Computed values

crystal; symmetry; system; method; formation enthalpy [eV atom⁻¹]; experimental value
europium ytterbium arsenide (Eu2YbAs2); R-3, No. 148; -; r2SCAN; -1.4; -
Gd2UHfN4; R3m; -; r2SCAN; -1.8; -
Y-Cu-Al compound YCuAl3; I4mm, No. 107; -; r2SCAN; -0.5; -
ZnZr(BO3)2; R-3; -; r2SCAN; -2.7; -
cesium aluminum telluride (CsAlTe2); C2/c, No. 15; -; PBE; -0.9; -
francium lanthanum oxide (FrLaO2); I-42d, No. 122; -; r2SCAN; -2.7; -
tantalum arsenide (TaAs2); C2/m, No. 12; -; vdW-DF3-opt2; -0.5; -
sodium ruthenium niobium oxide (Na2RuNbO6); R-3, No. 148; -; r2SCAN; -2.0; -
Ca3C2H2(CN2); Cm, No. 8; -; r²SCAN+rVV10; -0.7; -
Cr3Si-type Zr3Pb; -; -; r2SCAN; -0.2; -
cesium lithium rhodium bromide (Cs2LiRhBr6); P-3m1, No. 164; -; r²SCAN+rVV10; -1.4; -
CaAsS3; P2_1/c, No. 14; -; r2SCAN; -1.0; -
Be11SiB2C4; Pmmn, No. 59; -; r²SCAN+rVV10; -0.2; -
PbSiO3; P2_12_12_1, No. 19; -; r2SCAN; -2.3; PbSiO3 (phase not stated): formation enthalpy -2.3749 eV/atom (298 K)
Ga3BP4; P-43m; -; PET-MAD-S 1.6 (machine-learned potential); -0.4; -
Mn6AgZnCN; P4/mmm, No. 123; (2+2) SL; PBEsol; -0.1; -